First-principles data

formula	space group	system	theory	remark	result
BaSrBiFeO6	F-43m	-	r2SCAN+U	-	net magnetization 0.00 μ_B/atom
beta-MnO2	-	-	GW (G₀W₀@r2SCAN)	-	QP renormalization factor Z_VBM 0.68; quasiparticle residue at the bottom of the conduction band 0.68
NiFeHTeO6	P21	-	r2SCAN+U	-	ρ 5.64 g/cm^3
pyrochlore Y2Ti2O7	Fd-3m	(331) surface plane	DFT (r2SCAN)	-	surface energy σ 1.30 J m⁻²
YRhTe	F-43m	-	DFT (r2SCAN)	signs depend on the cell's orientation	e14 component of the piezoelectric stress tensor 0.11 C m⁻²
KCuS	Cmcm	temperature: 300	self-consistent phonons (a learned potential corrected by r2SCAN+rVV10, on DFT's structure as the potential relaxed it when warm)	-	static frequency of the softest supercell mode at room temperature from SCPH with an r2SCAN-corrected MLIP 23 cm^-1; lowest static phonon frequency among unit-cell-doubling modes at room temperature from SCPH using an r²SCAN-corrected interatomic potential 23 cm^-1; static ω(Γ) of the lowest optical branch at room temperature (SCPH, ML potential corrected to r2SCAN) 47 cm^-1; anharmonicity measure σ including zero-point motion at room temperature from SCPH with an r2SCAN-corrected potential 0.28; volume at room temperature from SCPH with an r2SCAN-corrected machine-learned potential 27.15 Å3/atom; F_vib(300 K, SCPH, r2SCAN-corrected MLIP) -33.5 meV/atom
Sr5Zn5Ga2	C2/m	-	DFT (r2SCAN)	-	elastic constant C44 20.3 GPa; elastic constant C55 10.9 GPa; elastic constant C66 19.7 GPa; elastic constant C15 -4.3 GPa; elastic constant C25 -4.8 GPa; elastic constant C35 6.5 GPa
C10H7F2MnO2	P-1	-	r2SCAN+rVV10	-	mean Bader basin volume V_Bader of Mn 8.5 Å^3; mean Bader basin volume V_Bader of H 6.2 Å^3; mean Bader basin volume V_Bader of C 10.2 Å^3; mean Bader basin volume V_Bader of O 19.3 Å^3; mean Bader basin volume V_Bader of F 15.1 Å^3
Ba2BiNbO6	C2/m	+1.6% uniaxial deformation along [001], cell otherwise fixed	DFT (r2SCAN)	-	softest optical mode frequency at q = 0 (negative if unstable) -60.89 cm^-1; mean electronic dielectric constant ε_∞ 5.479; long-wavelength refractive index n_∞ averaged over polarisation directions 2.341
Mg2CdZnO4	I-42m	positive charge carriers (holes)	r2SCAN+SOC	-	S (900 K, doping 1e+18 cm⁻³) 845 μV K⁻¹; S (900 K, doping 1e+19 cm⁻³) 647 μV K⁻¹; S (900 K, doping 1e+20 cm⁻³) 449 μV K⁻¹; S (900 K, doping 1e+21 cm⁻³) 256 μV K⁻¹
VNi	P4/nmm	neutral nickel-on-vanadium antisite (Ni_V), supercell of 32 atoms	r2SCAN+rVV10	-	DOS within ~0.4 eV of E_F 0.881 states/eV per atom; spin polarization P close to the Fermi level -1.14 %; net spin magnetization integrated over the cell 3.025 Bohr magnetons; maximum spin magnetic moment on a single atom 0.782 Bohr magnetons
(NH4)2MoO4	C2/m	-	r2SCAN+rVV10	-	dE_g/dP 22.5 meV/GPa; calculated V(dE_g/dV) -0.71 eV; calculated rate of change of the minimum vertical gap with the natural logarithm of volume -0.66 eV; hydrostatic bulk modulus 31.6 GPa
BaPtGe	P213	(100) surface plane, Pt termination above Ba	DFT (r2SCAN)	-	work function φ 2.90 eV
NbNi14Al	P4/mmm	-	DFT (r2SCAN)	-	size of the Al NMR quadrupolar coupling C_Q 0.266 MHz; highest-frequency Al NQR line 0.080 MHz
Cs2ZnF5	P4/mmm	-1% equibiaxial strain in (001)	hybrid DFT (HSE06)	-	total energy per atom referenced to zero strain 0.343 meV/atom; direction-averaged in-plane stress σ_ip (positive for tension) -0.324 GPa
Y4BiPTe2	P2/m	-	r2SCAN+rVV10	-	ρλ product along the least favorable axis 32.6 ×10⁻¹⁶ Ω m²